r2SCAN meta-GGA predicts that Fe₅Ni₆Ga (space group C2/m, No. 12) has a formation energy of -0.14 eV/atom.
r2SCAN meta-GGA predicts that MgBe₂ZnSeS₃ (space group Cm, No. 8) has a formation energy of -1.15 eV/atom.
r2SCAN meta-GGA predicts that Cr₅C₂Se (space group Cmmm, No. 65) has a formation energy of -0.07 eV/atom.
PET-OMat-S (machine-learned potential) predicts that Au₂SnBi (space group P6̄m2, No. 187) (50% unlike-species pairs, P6̄m2 ordering) has a formation energy of -0.11 eV/atom.
r2SCAN+rVV10 gives LiHgBr₃ (space group Pnma, No. 62) a formation energy of -0.96 eV/atom.
vdW-DF predicts that Zr₂RuVN₄ (space group P3m1, No. 156) (remark: doubtful: it includes the strain energy of another functional's geometry) has a formation energy of -0.92 eV/atom.
r2SCAN meta-GGA gives V8WGe (space group P2/m) a formation energy of -0.13 eV/atom.
r2SCAN+rVV10 predicts that NpTe₃ (space group Cmcm, No. 63) has a formation energy of -0.96 eV/atom.
DFT-LDA gives Zn2SiGeN4 (space group Pc) (remark: doubtful: it includes the strain energy of another functional's geometry) a formation energy of -0.86 eV/atom.
HSE06 hybrid DFT predicts that CaLa₂PtO (space group P4/mmm, No. 123) (remark: doubtful: it includes the strain energy of another functional's geometry) has a formation energy of -1.51 eV/atom.
r2SCAN meta-GGA predicts that Mg2ScCr3S8 (space group R-3m) has a formation energy of -1.43 eV/atom.
r2SCAN meta-GGA gives Sc₂ZrAl₆ (space group P6/mmm, No. 191) a formation energy of -0.51 eV/atom.
r2SCAN meta-GGA gives Zr₅Co₃C (space group P4/mmm, No. 123) a formation energy of -0.40 eV/atom.
HSE06 hybrid DFT gives Pb₂SnS₃ (space group I4/mmm, No. 139) (remark: doubtful: it includes the strain energy of another functional's geometry) a formation energy of -0.49 eV/atom.
r2SCAN meta-GGA predicts that Y2Sc (space group P-62m) has a formation energy of 0.04 eV/atom.
r2SCAN+rVV10 predicts that In₄Se₃S₂ (space group C2/m, No. 12) has a formation energy of -0.65 eV/atom.